DFT results

According to r²SCAN+U, layered Li2MnO3 (evaluated at temperature T = 600 K) has a frequency below which heat is carried (50%) of 125 cm-1 and a frequency below which heat is carried (90%) of 397 cm-1.
At the BSE on r²SCAN level, SiOF6 (Cm, #8) shows a linear dichroism of the O K edge of 24.27 Mb and a depth of the O K edge's first peak under the conduction band by the Bethe-Salpeter equation of 9.1 eV.
According to r²SCAN+U, a VO2(110) slab (I4/m, #87) (terminated by O over V) has a moment within spheres of topmost atoms (V) of 0.78 μB.
According to HSE06, CaFe2CmO6 (P-1, #2) has a calculated band gap of 0.89 eV.
According to r²SCAN, Sc4Pt5Zn (P4/mmm, #123) has a mean Bader basin volume (Sc) of 9.9 Å³, a mean Bader basin volume (Pt) of 23.8 Å³ and a mean Bader basin volume (Zn) of 11.2 Å³.
At the r²SCAN shifted to the HSE06 gap level, Ra2PuTiO6 (Fm-3m, #225) shows a refractive index at long wavelengths of 2.13, an electronic permittivity of 4.55, a refractive index at 589 nm of 2.19, a Abbe number of 26, an onset of direct absorption at 1 per μm of 3.61 eV and a calculated onset above band gap of 0.17 eV.
According to a learned potential, on a structure that the potential relaxed and DFT didn't, Nb2In8C (R-3m, #166) has a volume by a learned potential, on a structure that it relaxed and DFT didn't of 21.47 Å³ per atom, a formation energy by a learned potential, on a structure that it relaxed and DFT didn't of -0.163 eV per atom and an energy above rivals by a learned potential, on a structure that it relaxed and DFT didn't of 40 meV per atom.
At the r²SCAN level, EuFe2P2 (I4/mmm, #139) shows a reflectance (450 nm) of 42 %, a reflectance (550 nm) of 53 %, a reflectance (633 nm) of 51 % and a reflectance (650 nm) of 51 %.
According to band alignment in G0W0 (on r²SCAN's bands), an AcSiSe3(011) slab (P2_1/c, #14) has a surface ionisation energy by G0W0 at the most stable face of 6.13 eV and a surface electron affinity by G0W0 of 2.41 eV.
At the HSE06@PBE level, Pb2SbTaO6 (R-3, #148) (at a pressure of 6 GPa) shows a calculated band gap of 1.81 eV.
At the r²SCAN level, Co2P-type MnFeP shows a net moment of 1.33 μB per atom.
According to HISS, RuNi4 (R-3m, #166) (remark: doubtful: the cell isn't fully relaxed) has a volume of 12.4 Å³ per atom.
According to r²SCAN, KCuPO4 (Cmce, #64) has an electron density of states mass of 17 m_e, an effective density of conduction states at 300 K of 1.7e+21 per cm³, a distance to the next conduction band of its spin of 0.00 eV, a hole mass of 6.5 m_e, a hole density of states mass of 7.7 m_e and an effective density of valence states at 300 K of 5.3e+20 per cm³.
According to DD-RSH-CAM, Ti on the Al site in Al2Se3 (Cc, #9) (on the 4a site, fractional coordinates 0.03, 0.25, 0.5) has a transition level below conduction band (+1/0) of 3.05 eV and a transition level above valence band (0/-1) of 2.30 eV.
According to r²SCAN, VRh2Cu (P4/mmm, #123) has an interband ε2 (3 eV) of 22 and an interband ε2 (5 eV) of 7.1.
At the r²SCAN + SOC level, Mg3WN3 (Cmcm, #63) (remark: The undoped crystal's own electrons and holes change the coefficient by 10 μV/K or more up to 10²⁰ per cm³ at 300 K, up to 10²⁰ at 600 K and up to 10²¹ at 900 K, and the second set's often at heavier doping and lower temperature too. Those values, of which some even have their sign reversed, hang on the overlap, and on giving electrons and holes the same relaxation time. r2SCAN can close a real gap) shows a undoped Seebeck coefficient with scattering by density of states (300 K) of -2 μV/K, a undoped Seebeck coefficient with scattering by density of states (600 K) of -7 μV/K and a undoped Seebeck coefficient with scattering by density of states (900 K) of -10 μV/K.
According to PBEsol, Li2Ta2SeTe3 (P3m1) (remark: doubtful) has a mean electronic relative permittivity of 14.74 and a long-wavelength refractive index (mean over directions) of 3.839.
According to r²SCAN + SOC, electron carriers in Sr5Bi3F (I4/mcm, #140) (remark: The undoped crystal's own electrons and holes change the coefficient by 10 μV/K or more up to 10¹⁸ per cm³ at 300 K, up to 10¹⁹ at 600 K and up to 10²⁰ at 900 K, and the second set's often at heavier doping and lower temperature too. Those values, of which some even have their sign reversed, hang on the gap, and on giving electrons and holes the same relaxation time. r2SCAN usually makes a gap too narrow. HSE06 gives these bands a gap of 0.01 eV) has a Seebeck coefficient at 300 K (doping 1e+18 per cm³) of -155 μV/K, a Seebeck coefficient at 300 K (doping 1e+19 per cm³) of -81 μV/K, a Seebeck coefficient at 300 K (doping 1e+20 per cm³) of -92 μV/K and a Seebeck coefficient at 300 K (doping 1e+21 per cm³) of -27 μV/K.
At the r²SCAN level, the 99Ru Mössbauer spectrum of La3RuAg2 (Immm) shows an isomer shift against Ru metal (Ru) of 0.38 mm/s, a quadrupole coupling (Ru) of -0.46 mm/s, a field gradient Vzz (Ru) of -5.89 ×10²¹ V/m² and a field gradient's asymmetry (Ru) of 0.39.
At the r²SCAN + SOC level, LaOSe (I4/mmm) shows a valence spin splitting of 0.00 meV, a valence spin splitting coefficient α of 0.00 eV Å, a conduction spin splitting of 0.00 meV and a conduction spin splitting coefficient α of 0.00 eV Å.
According to PBEsol, Cs2InBiI6 (R-3, #148) has a volume of 47.0 Å³ per atom.
At the r²SCAN + SOC level, HfFePt2 (P4/mmm, #123) shows a spin magnetisation of 0.39 T.
At the GW (G₀W₀@r²SCAN) level, K2Se3 (Cmc2_1, #36) shows a calculated band gap of 2.00 eV.
At the r²SCAN level, a ZrNb3Fe8(01-13) slab (P3m1, #156) shows a surface energy of 2.59 J/m².